Simulation summary

According to MS2, InLa2Pb3Pt4 (P-4m2) has a unit-cell volume (Z = 1) of 233.4 Å³ and a volume per atom of 23.34 Å³.

At the r2SCAN+rVV10 level, Ag3NbS5Zr (P4mm) shows a unit-cell volume (10 atoms) of 185.8 Å³.

According to HSE06+D3, BaCuSScTe2 (Cmcm) has a unit-cell volume (24 atoms) of 592.3 Å³.

At the rVV10 level, C6Cl4S4 (P2_1/c) shows a unit-cell volume (28 atoms) of 546.2 Å³.

At the DFT-PBEsol level, Ga4AlP5 (I-4m2) shows a unit-cell volume (20 atoms) of 403.2 Å³.

At the PBE+D3(BJ)+U level, copper(I) chloride (Fm-3m) shows a unit-cell volume (Z = 4) of 128.4 Å³.

At the PET-OMat-S (machine-learned potential) level, Au2CaIn2Sr (P-3m1) shows a unit-cell volume (6 atoms) of 157.2 Å³ and a volume per atom of 26.20 Å³.

According to r2SCAN+rVV10, body-centered cubic silver phosphate has a unit-cell volume (Z = 2) of 214.2 Å³.

At the DFT-r2SCAN level, Mn9Pt8B2 (Cmmm) shows a unit-cell volume (Z = 2) of 515.3 Å³ and a volume per atom of 13.56 Å³.

According to MACE-MPA-0 (machine-learned potential), B19 PdTi has a unit-cell volume (Z = 2) of 62.34 Å³.

According to r2SCAN+U+rVV10, FeO6Sb2Sc (Pc) has a unit-cell volume of 1115 Å³ and a number of formula units Z of 8.

According to PET-OMAD-S (machine-learned potential), BrCClN2Pb2 (Cm) has a unit-cell volume of 307.5 Å³ and a number of atoms in the cell of 14.

At the r2SCAN+rVV10 level, BiK3Sc2Se6 (C2/m) shows a unit-cell volume (Z = 2) of 651.4 Å³.

At the DFT-HSE06 level, Ta2W2Ir (I4/mmm) shows a unit-cell volume (Z = 2) of 163.3 Å³.

According to DFT-PBEsol, hafnium ditelluride (Fd-3m) has a unit-cell volume (Z = 16) of 1420 Å³.

According to r2SCAN+rVV10, PdSSe (P2_12_12_1) has a unit-cell volume (Z = 4) of 246.7 Å³ and a volume per atom of 20.56 Å³.

According to PET-MAD-S 1.6 (machine-learned potential), Al3Ta2 (Cmcm) has a unit-cell volume of 322.7 Å³ and a number of formula units Z of 4.

At the r2SCAN+rVV10 level, BrCs5I4 (P4/mmm) shows a unit-cell volume of 450.5 Å³ and a number of formula units Z of 1.

At the r2SCAN+rVV10 level, GaIn3P4 (I-42m) shows a unit-cell volume of 384.2 Å³ and a number of formula units Z of 2.

At the r2SCAN+SOC level, CsPbCl3 (Cmcm) shows a unit-cell volume of 682.0 Å³ and a number of atoms in the cell of 20.

At the SCAN level, half-Heusler LiMgP shows a unit-cell volume of 212.9 Å³ and a number of formula units Z of 4.

At the DFT-PBE level, Fe7Ga16Zr6 (I4/mmm) shows a unit-cell volume (58 atoms) of 907.7 Å³.

At the rev-vdW-DF2 level, Mg2Mn2SiGe (Imma) (remark: not the ground state) shows a unit-cell volume of 376.0 Å³, a number of formula units Z of 4 and a volume per atom of 15.66 Å³.

According to DFT-PBEsol, CaMoO6Sr2 (Fm-3m) has a unit-cell volume of 553.0 Å³ and a number of formula units Z of 4.